Within PBEsol, In3NPAs (space group P3m1, no. 156) is found to have a unit-cell volume of 136.4 Å³ and a number of atoms in the cell of 6.
Li2SnO3 (space group C2/m) was studied in r2SCAN+U, where its cell volume V equals 238.3 Å³ and its number of atoms in the cell equals 24.
CuPt2Ta (space group P4/mmm, no. 123) was studied in r²SCAN, where its volume of the conventional unit cell (Z = 1) equals 59.45 Å³.
Within rev-vdW-DF2, SnTl2F2BrCl3 (space group C2, no. 5) is found to have a unit cell volume of 461.5 Å³ and a number of formula units Z of 2.
lead monoselenide (space group R-3m, no. 166) was studied in rev-vdW-DF2, where its volume of the unit cell (hexagonal axes, 12 atoms) equals 380.9 Å³.
Sn3PbO4 (space group P4mm, no. 99) was studied in PET-OMAD-S+D3(BJ) (machine-learned potential), where its conventional cell volume equals 132.9 Å³, its number of formula units Z equals 1 and its volume per atom equals 16.62 Å³.
Within r2SCAN+rVV10, AgYSrSSe2 (space group Cmcm, no. 63) is found to have a unit-cell volume of 580.5 Å³ and a number of atoms in the cell of 24.
Within SevenNet-l3i5+D3(BJ) (machine-learned potential), zirconium silicon telluride (space group P4/nmm, no. 129) (remark: doubtful: it relaxed to a cell whose proportions differ from the given one's by over 8%) is found to have a conventional cell volume (Z = 2) of 121.7 Å³.
Within Stillinger-Weber (force field), CdHgZn2Te4 (space group P-42m) is found to have a cell volume (8 atoms) of 247.9 Å³ and a volume per atom of 30.99 Å³.
Within r2SCAN+rVV10, palmierite (PbK2S2O8) is found to have a unit cell volume (hexagonal axes, 39 atoms) of 531.1 Å³.
thorium orthogermanate (space group I41/amd, no. 141) was studied in HSE06, where its volume of the unit cell (24 atoms) equals 343.2 Å³.
Y2NiSi3 (space group Fddd) was studied in r²SCAN, where its volume of the unit cell equals 1772 Å³ and its number of formula units Z equals 16.
Hf3NbO8 (space group Amm2) was studied in SevenNet-l3i5 (machine-learned potential), where its volume of the unit cell (24 atoms) equals 271.2 Å³.
Within HSE06, LiPtPd2 (space group P4/mmm) is found to have a unit cell volume (4 atoms) of 57.11 Å³.
InZnLu6C2 (space group P4/mmm, no. 123) was studied in PBEsol, where its volume of the conventional unit cell (Z = 1) equals 208.1 Å³.
Within LDA, α-cristobalite SiO2 (space group P41212) is found to have a volume of the unit cell (12 atoms) of 143.0 Å³ and a volume per atom of 11.91 Å³.
Within r²SCAN, calcium titanosilicate (space group C2/c, no. 15) is found to have a conventional cell volume (Z = 4) of 368.2 Å³ and a volume per atom of 11.51 Å³.
Within PBEsol, In5N2P2As (space group R3m, no. 160) is found to have a volume of the unit cell (hexagonal axes, Z = 3) of 649.1 Å³.
NiAu (space group Pm-3m) was studied in BEEF-vdW, where its volume of the unit cell equals 29.41 Å³ and its number of formula units Z equals 1.
Within r²SCAN, Ga2BeS4 (space group I-4, no. 82) is found to have a volume of the unit cell (Z = 2) of 269.1 Å³ and a volume per atom of 19.22 Å³.
YbFCl (space group P4/nmm, no. 129) was studied in WC, where its unit cell volume equals 102.1 Å³, its number of atoms in the cell equals 6 and its volume per atom equals 17.02 Å³.
CdHf2N (space group Cmcm, no. 63) was studied in PET-OMat-S (machine-learned potential), where its volume of the unit cell (Z = 4) equals 264.2 Å³.
Within PET-OMat-S (machine-learned potential), HfAg3KSe4 (space group P-43m, no. 215) is found to have a cell volume (Z = 1) of 278.7 Å³.
Mn(CN)2 (space group P-43m) was studied in r²SCAN, where its unit cell volume (10 atoms) equals 224.4 Å³.
chromous fluoride (space group P21/c, no. 14) was studied in PBE+U, where its unit cell volume equals 82.44 Å³, its number of atoms in the cell equals 6 and its volume per atom equals 13.74 Å³.
Nb6Si2B (space group P-62m, no. 189) was studied in PBE, where its unit-cell volume (9 atoms) equals 141.2 Å³.
ZnBa2O3 (space group Immm, no. 71) was studied in LDA, where its unit cell volume equals 200.6 Å³, its number of formula units Z equals 2 and its volume per atom equals 16.71 Å³.
zirconium disulphide (space group P63mc, no. 186) was studied in rVV10, where its cell volume V (6 atoms) equals 140.2 Å³.
AuCdSn2 (space group P-6m2) was studied in PBE, where its unit cell volume equals 206.8 Å³ and its number of formula units Z equals 2.
Mg6NiC3 (space group Ia-3) was studied in r²SCAN, where its unit cell volume equals 1248 Å³ and its number of atoms in the cell equals 80.
AlLaSrBaO5 (space group Fmmm, no. 69) was studied in HSE06, where its volume of the unit cell (Z = 8) equals 1071 Å³.
Within optB86b-vdW, kagome Fe3Sn2 (space group R-3m) is found to have a unit cell volume (hexagonal axes, Z = 6) of 474.0 Å³.